With r2SCAN+rVV10, we obtain for inverse perovskite Ba3OSi a vib. entropy (50 K) of 39.0 J/(mol K), a vib. entropy (100 K) of 91.0 J/(mol K), a vib. entropy (200 K) of 163.5 J/(mol K), a vib. entropy (298 K) of 210.0 J/(mol K), a vib. entropy (600 K) of 295.5 J/(mol K) and a vib. entropy (1000 K) of 358.5 J/(mol K).
With DFT-r2SCAN, we obtain for GaPdSc2 [No. 123] a formation energy relative to the convex hull of 4 meV per atom, a crystal binding energy relative to isolated atoms of 4.54 eV atom⁻¹, a DOS at E_F of 0.47 per eV per atom, a γ_band of 4.40 mJ/(mol K²) and a ρ_calc of 6.04 g/cm3.